DFT results

[r2SCAN meta-GGA] ZrMn2GaGe [I4mm]: magnetization allowing for noncollinear spins = 0.54 T, ΔE = E(FM) − E(lowest order, noncollinear included) = 75 meV per magnetic atom
[r2SCAN+U+rVV10] CaCu2MnTc4O12 [Immm]: magnetization allowing for noncollinear spins = 0.14 T, net moment per magnetic atom from an unconstrained noncollinear calculation = 0.35 μB
[r2SCAN+rVV10] MnS (manganese monosulfide) [P-3m1]: magnetization allowing for noncollinear spins = 0.00 T, net moment per magnetic atom from an unconstrained noncollinear calculation = 0.00 μB